| formula | space group | system | theory | remark | electronic heat capacity coefficient γ [mJ/(mol K²)] | lab value |
|---|---|---|---|---|---|---|
| VB2 | R-3m, no. 166 | - | PBEsol+DMFT | - | 1.164 | VB2 (P6/mmm): Sommerfeld coefficient = 4.83 mJ/(mol K²) |
| RhBa2 | Fm-3m, no. 225 | - | PBEsol+DMFT | - | 6.666 | - |
| CoFeTiSi | F-43m, no. 216 | - | PBEsol+DMFT | - | 21.908 | - |
| CaCo2Si2 | I4/mmm | +2.4% biaxial strain in the (001) plane | PBEsol+DMFT | - | 7.770 | - |
| ScVSb | Pnma | (001) surface, 12.6 Å film | PBEsol+DMFT | - | 10.932 | - |
| Mn2Fe2Ge2N | C2/m | - | PBEsol+DMFT | - | 58.072 | - |
| WVTi | P4/nmm, no. 129 | - | PBEsol+DMFT | - | 12.387 | - |
| HfZrCoNi | Amm2 | - | PBEsol+DMFT | - | 8.328 | - |
| Ti3Pt2NiGa3 | P-62m | - | PBEsol+DMFT | doubtful: the k-mesh, or the interpolation on it, may be too coarse | 17.847 | - |
| Pb2BiNbO6 | P4/mmm | - | PBEsol+DMFT | - | 4.32 | - |
| ZrCrAs | Pnma | on the lattice of ZrCrP | PBEsol+DMFT | - | 25.680 | - |
| Zr3PtNiAgAl3 | P-62m | - | PBEsol+DMFT | - | 7.326 | - |
| Ta2W3Mo2 | R-3m | - | PBEsol+DMFT | - | 6.769 | - |
| CuAsS4 | C2/m | - | PBEsol+DMFT | - | 3.588 | - |
| Hf3VCo4 | P4/mmm | - | PBEsol+DMFT | - | 42.448 | - |
| Ru2NbZr | Fm-3m, no. 225 | - | PBEsol+DMFT | - | 9.700 | - |